Calculated properties

Pt2Mo-type MoNi2 (Immm, #71) was studied in DFT (r2SCAN), where its unscreened plasma energy of the conduction electrons equals 5.43 eV, its lowest principal unscreened plasma frequency equals 4.08 eV, its ħω of the lowest plasmon equals 13.80 eV, its solar absorptance of an opaque sample equals 35 %, its visible light transmittance of a 10 nm film equals 10 % and its hyperbolic spectral bandwidth Δ(ħω) equals 0.00 eV.